Computed values

orthorhombic gallium oxybromide (GaOBr) in Pmmn, orthorhombic by r2SCAN+rVV10+SOC => m$_{e}$* 0.28 m0